DFT results

We ran r2SCAN on NaGaO2 (Pna21) and found that its formation enthalpy is -2.06 eV atom⁻¹.